Simulation summary

Formula & Space group & Method & Result \\
\hline
KPt$_4$P & P$\bar{1}$, #2 & r2SCAN & volume 25.6 A^3/atom \\
Hg8Sb3O4F15 & P1 & r2SCAN & heat of formation -1.71 eV/atom \\